A 2D sheet of NiTe (two layers, parallel, Te over Ni) was studied in rVV10, where its electronic DOS in a window of about ±0.2 eV centered on the Fermi energy equals 0.863 states/eV per atom and its bilayer binding energy equals 0.631 J/m^2.